First-principles data

Calculations on barium nitride hydride (R-3m, No. 166) with r2SCAN yield a static dielectric constant κ of 75.3.